Formula; Space group; System; Method; Remark; Result
Sr2PdPt4Sn3; P-4m2; -; DFT (r2SCAN); -; "absorptive part of the interband relative permittivity at 0.5 eV 76; absorptive part of the interband relative permittivity at 0.75 eV 35; absorptive part of the interband relative permittivity at 1 eV 25; absorptive part of the interband relative permittivity at 1.25 eV 21; absorptive part of the interband relative permittivity at 1.5 eV 17; absorptive part of the interband relative permittivity at 2 eV 13"
tetragonal Li₂SrSnS₄; I4̄2m; -; DFT (r2SCAN); -; "ordinary refractive index 2.166; nc 2.139"
orthorhombic Ti₄CoIr₃; Cmmm; -; DFT (r2SCAN); -; volume per atom 14.6 Å³ per atom
TiO₂(100) [P4₂/mnm] covered by Si₃Ge(210) [P4̄m2] [diamond structure (310)]; -; -; r²SCAN+rVV10; -; "interfacial work of separation 1.32 J m-2; d_min (film–substrate) 1.68 Å; interface dipole -0.580 eV"
hexagonal LaCuO₂; P6₃/mmc; (0001) in-plane biaxial strain of +1%; HSE06+BSE; doubtful; "EB of the lowest-lying direct exciton 0.721 eV; energy of the first bright exciton 3.331 eV; 589 nm refractive index with excitonic contributions included 2.279"
Ce4Rh4Si3; C2/c; -; DFT (r2SCAN); -; "net magnetization 0.19 T; spin polarization ratio at the Fermi level 50 %"
monoclinic Ca₂Ta₂O₇; C2; -; revPBE+D3; -; optical dielectric constant 4.62
orthorhombic TiNiGe; Pnma; -; PET-OMat-S (machine-learned potential); -; volume per atom 14.0 Å³ per atom
Ag2CuPSe4; I-4; -; DFT (r2SCAN); -; "electron occupation of the 4d subshell per silver atom 9.9; occupied Ag 4d band center relative to the valence band maximum -3.56 eV; electron occupation of the 3d subshell per copper atom 9.8; occupied Cu 3d band center relative to the valence band maximum -1.83 eV; electron occupation of the 3p subshell per phosphorus atom 2.9; electron occupation of the 4p subshell per selenium atom 4.6"
monoclinic InPS₄; C2/m; -; hybrid DFT (HSE06); -; calculated band gap of the monolayer 2.56 eV
tetragonal Rb₃Nb(O₂)₄; I4̄2m; -; DFT (r2SCAN); -; in-plane (ab) hole effective mass 4.7 m_e
Li2MgIr; P-43m; -; DFT (r2SCAN); -; "unscreened intraband plasma energy 5.25 eV; lowest bulk plasmon energy 6.70 eV; −ε1/ε2 at 633 nm 0.66; solar absorptivity of the opaque material 34 %; visible light transmittance of a 10 nm film 27 %; mean interband ε″ (800–2500 nm) 31"